formula; symmetry; case; functional; theoretical band gap [eV]
LiPoO2Br (001) surface; P21/m, No. 11; film 7.2 angstroms in thickness; DFT (r2SCAN); 2.0
KCN; Pmmn; -; revTPSS; 5.6